strontium zinc oxide (Pnma, orthorhombic) by r2SCAN → unit cell volume 219.8 Å³, number of formula units Z 4
GeHfN2 (R-3m, rhombohedral) by rVV10 → unit cell volume (hexagonal axes, Z = 3) 158.8 Å³
Gd5Ni2Al2 (Pbam, orthorhombic) by PBE+U → unit cell volume 424.6 Å³, number of formula units Z 2, volume per atom 23.59 Å³
HfZr4Zn5 (P4/mmm, tetragonal) by PET-OMat-S (machine-learned potential) → unit cell volume 185.0 Å³, number of formula units Z 1
BaFe2S4 (Imm2, orthorhombic) by r²SCAN+rVV10 → unit cell volume 356.6 Å³, number of atoms in the cell 14
tetragonal silicon disulfide (I-42d, tetragonal) by SevenNet-l3i5 (machine-learned potential) → unit cell volume 279.7 Å³, number of atoms in the cell 12
MoAuAl2 (P4/mmm) by r2SCAN → unit cell volume 60.92 Å³, number of atoms in the cell 4
Ir3CuAl3 (Cm, monoclinic) by r2SCAN → unit cell volume 196.2 Å³, number of atoms in the cell 14, volume per atom 14.01 Å³
Na4NpO5 (I4/m, tetragonal) by MACE-MPA-0 (machine-learned potential) → unit cell volume 276.7 Å³, number of atoms in the cell 20
RbTh2Se6 (Immm, orthorhombic) by HSEsol → unit cell volume 520.9 Å³, number of formula units Z 2
cubic gallium antimonide by PBE → unit cell volume 239.9 Å³, number of formula units Z 4, volume per atom 29.99 Å³
HgCdSSe (Pmm2, orthorhombic) by SevenNet-0 (machine-learned potential) → unit cell volume 114.1 Å³, number of formula units Z 1
oxygen (I4/mmm, tetragonal) by vdW-DF2 → unit cell volume (4 atoms) 46.17 Å³
Sr2CuZnO4 (P4/mmm, tetragonal) by r2SCAN → unit cell volume 107.7 Å³, number of atoms in the cell 8
cubic perovskite lead hafnate by PBE → unit cell volume 71.24 Å³, number of atoms in the cell 5
SrCa2LiN (P4/mmm, tetragonal) by r2SCAN → unit cell volume (Z = 1) 133.7 Å³
CaGe4S5 (I4/mmm, tetragonal) by PBEsol → unit cell volume (20 atoms) 397.4 Å³
Li3SeO4F (P-43m, cubic) by HSE06 → unit cell volume 101.0 Å³, number of formula units Z 1
Ta7Co (Im-3m, cubic) by r²SCAN+rVV10 → unit cell volume 269.5 Å³, number of atoms in the cell 16
La4NiIn3 (Pmm2, orthorhombic) by PBEsol → unit cell volume 231.2 Å³, number of atoms in the cell 8
AuCNS (R3m, rhombohedral) by r2SCAN → unit cell volume (hexagonal axes) 252.5 Å³, number of atoms in the cell 12
In4NbMoS4 (Pm) by rev-vdW-DF2 → unit cell volume (Z = 1) 218.7 Å³
titanium(III) oxide (C2/c, monoclinic) by r²SCAN+U → unit cell volume 217.4 Å³, number of atoms in the cell 20, volume per atom 10.87 Å³
manganese telluride (I4/mmm, tetragonal) by r²SCAN+rVV10 → unit cell volume 549.4 Å³, number of atoms in the cell 20